compound & symmetry & case & functional & result \\
\hline
Pt2CoRu5Al8 & I4/mmm & - & PBEsol+DMFT & γ$_{el}$ 18.53 mJ/(mol K²) \\
cubic Co1 Pt1 Zn2 & No. 225 & (110) facet, 6.2 Å thick film & PBEsol+DMFT & γ$_{el}$ 77.52 mJ/(mol K²) \\
monoclinic Ge4 Ni3 Pt1 & No. 6 & - & r2SCAN & energy above hull (E$_{hull}$) 7 meV atom⁻¹; E$_{coh}$ per atom 4.71 eV per atom; DOS(E$_F$) 0.32 per eV per atom; Sommerfeld constant without mass enhancement 6.00 mJ/(mol K²); ρ$_{calc}$ 9.73 g cm⁻³; ΔE$_f$ with SOC -0.307 eV per atom \\
tetragonal Ge4 Ir3 La2 Mn1 & No. 115 & - & r2SCAN & energy above hull (E$_{hull}$) 30 meV atom⁻¹; E$_{coh}$ per atom 5.59 eV per atom; DOS(E$_F$) 0.56 per eV per atom; Sommerfeld constant without mass enhancement 13.1 mJ/(mol K²); ρ$_{calc}$ 10.49 g cm⁻³; ΔE$_f$ with SOC -0.787 eV per atom \\